Computed values

Q: What does r2SCAN+rVV10 shifted to the HSE06 gap give for Rb2PtTe2 (space group Immm, no. 71)?
A: The calculated energy difference ΔE (absorption onset minus band gap) is 0.77 eV, the energy at which direct absorption first reaches 10 per micrometre is 2.72 eV, the α_direct at λ = 589 nm is 0.00 per μm and the ideal PCE at 0.5 μm absorber thickness (direct transitions only) is 8.6 %.

Task: estimate the r2SCAN+rVV10 result for rhombohedral AgScO2(01-12) grown on monoclinic Ag2ZnSiS4(010).
Answer: work of separation (WoS) 0.86 J m⁻², d_min (film–substrate) 1.97 angstrom and interface dipole -1.00 eV

Task: estimate the r2SCAN+U shifted to the HSE06 gap result for Fe3B7O14 (space group Cc, no. 9).
Answer: zero-frequency electronic refractive index 1.77, high-frequency relative permittivity 3.14, RI at 589 nm 1.82, double refraction at long wavelengths 0.111, optical birefringence at 589 nm 0.141 and energy at which direct absorption first reaches 1 per micrometre 3.09 eV

Q: What does MACE-MPA-0 (machine-learned potential) give for Cu substituting for Pd in CaPd2NiGa4 (space group R-3m) (1 in 8)?
A: The energy of substitution is 0.98 eV.

Q: What does HISS give for Ta2Co2SiGe (space group Pm)?
A: The calculated Eg is 0.00 eV.

Q: What does r2SCAN + spin-orbit coupling give for LaAgSe2 (space group P21/c, no. 14)?
A: The band gap Eg including spin-orbit coupling (r2SCAN) is 1.32 eV.

Task: estimate the r2SCAN with HSE06 band edges result for Sn incorporated on the Bi sublattice in Bi2S6O21 (space group P-1, no. 2) (2i site at (0.33, 0.41, 0.72), under the growth conditions most favorable for the defect).
Answer: formation energy with the Fermi level at midgap 0.87 eV

Q: What does DFT (r2SCAN) give for BaRu4Sb12 (space group Im-3, no. 204)?
A: The one-dimensional rms displacement of Ba atoms at 0 K is 0.040 angstrom, the one-dimensional rms displacement of Ru atoms at 0 K is 0.033 angstrom and the one-dimensional rms displacement of Sb atoms at 0 K is 0.035 angstrom.

Q: What does HSE06 + spin-orbit coupling give for holes in P (space group P-3m1)?
A: The S at carrier concentration 1e+18 cm⁻³ and T = 900 K is 14 μV K⁻¹, the S at carrier concentration 1e+19 cm⁻³ and T = 900 K is 426 μV K⁻¹, the S at carrier concentration 1e+20 cm⁻³ and T = 900 K is 264 μV K⁻¹ and the S at carrier concentration 1e+21 cm⁻³ and T = 900 K is 84 μV K⁻¹.

Q: What does r2SCAN+rVV10 give for antifluorite Na2Se (space group Fm-3m)?
A: The average self-force constant of Na is 38 N/m and the average self-force constant of Se is 66 N/m.

Task: estimate the r2SCAN+rVV10 result for AgSeO3 (space group P21/m).
Answer: mean Bader effective charge QB of Ag 0.91 e, mean Bader effective charge QB of Se 2.20 e and mean Bader effective charge QB of O -1.03 e

Task: estimate the PET-OMat-S (machine-learned potential) result for MnRu4Ga3 (space group R-3m, no. 166) (remark: not the ground state).
Answer: shear modulus (VRH average) 96.08 GPa, modulus of elasticity (Hill average) 247.8 GPa, elastic constant C11 336.4 GPa, elastic constant C12 127.6 GPa, elastic constant C13 122.9 GPa and elastic constant C33 344.2 GPa

Task: estimate the hybrid DFT (HSE06) result for LiSr2AuO4 (space group P4/mmm, no. 123).
Answer: a-axis lattice constant 5.708 angstrom, cell length c 3.424 angstrom, ρ_calc 6.595 g cm⁻³, average nearest-neighbor distance ⟨dNN⟩ 2.168 angstrom, shortest Li–neighbor distance in the first coordination shell 2.033 angstrom and maximum distance from Li to its first-shell neighbors 2.033 angstrom

Task: estimate the r2SCAN+rVV10 result for the (021) surface of Ag2GeTe3 (space group Cc) (remark: may be polar).
Answer: surface energy per unit area 0.44 J m⁻²

Task: estimate the DFT (r2SCAN) result for Cr2As (space group P-62m, no. 189).
Answer: imaginary part of the interband dielectric function at 0.5 eV 20, imaginary part of the interband dielectric function at 0.75 eV 24, imaginary part of the interband dielectric function at 1 eV 21, imaginary part of the interband dielectric function at 1.25 eV 21, imaginary part of the interband dielectric function at 1.5 eV 14 and imaginary part of the interband dielectric function at 2 eV 14

Q: What does hybrid DFT (HSE06) give for Zr3TiRh4 (space group P4/mmm, no. 123)?
A: The electronic DOS in a window of about ±0.2 eV centered on the Fermi energy is 0.842 states/eV per atom.

Task: estimate the MACE-MPA-0 (machine-learned potential) result for Nb4CrFeB4 (space group P4/m, no. 83).
Answer: formation energy from the elements -0.64 eV/atom

Task: estimate the r2SCAN + spin-orbit coupling result for MgHg2CdTe4 (space group I-42m, no. 121) (remark: The undoped crystal's own electrons and holes change the coefficient by 10 μV/K or more up to 10¹⁸ per cm³ at 600 K and up to 10¹⁹ at 900 K, and the second set's often at heavier doping and lower temperature too. Those values, of which some even have their sign reversed, hang on the gap, and on giving electrons and holes the same relaxation time. r2SCAN usually makes a gap too narrow. HSE06 gives these bands a gap of 0.85 eV).
Answer: intrinsic electrical conductivity divided by the relaxation time at room temperature 5.8e-05 ×10¹⁸ per Ω m s, intrinsic electrical conductivity divided by the relaxation time at 600 K 0.023 ×10¹⁸ per Ω m s and intrinsic electrical conductivity divided by the relaxation time at 900 K 0.20 ×10¹⁸ per Ω m s

Q: What does DFT (r2SCAN) give for Zr3Ti5Re (space group P1, no. 1)?
A: The cell volume per atom is 18.9 Å³ per atom.

Q: What does DD-RSH-CAM give for Ba vacancy in Ba2BiInS5 (space group Cmc21) (site 4a at 0 0.13 0.37) (remark: further charges may be stable)?
A: The (2+/4+) level relative to the valence band maximum is 0.00 eV, the (2+/4+) level's depth below the conduction band minimum is 2.60 eV, the (2-/2+) level relative to the valence band maximum is 1.01 eV and the (2-/2+) level's depth below the conduction band minimum is 1.59 eV.

Task: estimate the SevenNet-l3i5 (machine-learned potential) result for MgZn5Se4Te2 (space group P31m, no. 157).
Answer: frequency of the lowest Γ-point optical mode (negative values denote imaginary frequencies) 45.27 cm-1

Task: estimate the r2SCAN+U result for FeV(PO4)2 (space group P21/m, no. 11).
Answer: energy above the hull (EAH) 22 meV per atom and ρ_calc 3.54 g cm⁻³

Task: estimate the r2SCAN+rVV10 result for CsCeHgBr6 (space group P312).
Answer: Vzz(Cs) -2.70 ×10²¹ V/m², asymmetry parameter of the electric field gradient at Cs 0.00, magnitude of CQ(Cs) 0.224 MHz, highest Cs NQR frequency 0.048 MHz, Vzz(Br) 14.6 ×10²¹ V/m² and asymmetry parameter of the electric field gradient at Br 0.69

Q: What does DFT (r2SCAN) give for LaCuGa3 (space group I4mm, no. 107)?
A: The intensity reflection coefficient at 450 nm is 54 %, the intensity reflection coefficient at 550 nm is 59 %, the intensity reflection coefficient at 633 nm is 60 % and the intensity reflection coefficient at 650 nm is 60 %.

Task: estimate the r2SCAN + spin-orbit coupling result for hole transport in 3R β-CuSCN.
Answer: highest power factor normalised by the relaxation time at room temperature 9.5 ×10¹⁰ W/(m K² s), highest power factor normalised by the relaxation time at 600 K 26 ×10¹⁰ W/(m K² s) and highest power factor normalised by the relaxation time at 900 K 46 ×10¹⁰ W/(m K² s)

Task: estimate the DFT (r2SCAN) result for a substitutionally disordered alloy of Si0.867Ir0.133C (space group F-43m, no. 216).
Answer: cell volume per atom 10.7 Å³ per atom

Task: estimate the r2SCAN+rVV10 result for rhombohedral BiFeO3(11-20) grown on tetragonal InGaP2(112) [zincblende (110)].
Answer: d_min (film–substrate) 1.86 angstrom

Q: What does DFT (r2SCAN) give for LuAgSn (space group P63mc, no. 186)?
A: The imaginary part of the interband dielectric function at 0.5 eV is 6.7, the imaginary part of the interband dielectric function at 0.75 eV is 3.5, the imaginary part of the interband dielectric function at 1 eV is 21, the imaginary part of the interband dielectric function at 1.25 eV is 15, the imaginary part of the interband dielectric function at 1.5 eV is 12 and the imaginary part of the interband dielectric function at 2 eV is 35.

Q: What does DFT (r2SCAN) give for FeNb3S6(10-10) (space group P6322, no. 182) (outermost layer FeNb2S4, subsurface Nb2S4)?
A: The half the trace of the surface stress tensor (tensile positive) is 0.1 N/m.

Q: What does r2SCAN+U give for LaNiO2 (space group P4/mmm)?
A: The mean Bader effective charge QB of La is 2.04 e, the mean Bader effective charge QB of Ni is 0.65 e and the mean Bader effective charge QB of O is -1.35 e.

Q: What does the study of a defect (r2SCAN+rVV10, against HSE06's band edges) give for interstitial H in HgZnSi2As4 (space group I-4, no. 82)?
A: The ΔEf of the defect at midgap under optimal growth conditions for its formation is 1.71 eV.

Task: estimate the r2SCAN+rVV10 result for Ti3NbP5 (space group C2/m, no. 12).
Answer: net magnetization 0.00 μ_B/atom